r2SCAN+rVV10 gives CsNaCuAs (space group P21/m) a zz component of the As electric-field-gradient tensor in its principal axis system of 2.34 ×10²¹ V/m², an As-site field-gradient asymmetry parameter of 0.38, a magnitude of the As quadrupole coupling constant of 17.6 MHz and a highest As NQR frequency of 8.99 MHz.
DFT-r2SCAN predicts that Fe2 Ni1 Ti3 (space group P4/mmm) has a zz component of the Fe electric-field-gradient tensor in its principal axis system of 0.36 ×10²¹ V/m², a Fe-site field-gradient asymmetry parameter of 0.00, a zz component of the Ni electric-field-gradient tensor in its principal axis system of -0.28 ×10²¹ V/m², a Ni-site field-gradient asymmetry parameter of 0.00, a magnitude of the Ni quadrupole coupling constant of 1.08 MHz and a highest Ni NQR frequency of 0.541 MHz.
r2SCAN+rVV10 predicts that Bi2 P1 Sb1 Sr6 (space group P21/c) has a zz component of the Bi electric-field-gradient tensor in its principal axis system of -13.3 ×10²¹ V/m², a Bi-site field-gradient asymmetry parameter of 0.51, a magnitude of the Bi quadrupole coupling constant of 136 MHz, a highest Bi NQR frequency of 22.1 MHz, a zz component of the Sb electric-field-gradient tensor in its principal axis system of 8.05 ×10²¹ V/m² and a Sb-site field-gradient asymmetry parameter of 0.74.
DFT-r2SCAN predicts that MgHf2Co2Ir2Al (space group P-4m2) has a zz component of the Mg electric-field-gradient tensor in its principal axis system of -0.09 ×10²¹ V/m², a Mg-site field-gradient asymmetry parameter of 0.69, a magnitude of the Mg quadrupole coupling constant of 0.431 MHz, a highest Mg NQR frequency of 0.120 MHz and a zz component of the Co electric-field-gradient tensor in its principal axis system of 0.38 ×10²¹ V/m².